According to PET-MAD, in a cluster expansion on structures that the potential relaxed and DFT didn't, Hf2TiSb [I-4] (pair: Hf Ti) has a cluster-expansion ordering energy based on a machine-learned interatomic potential of 25 meV per atom.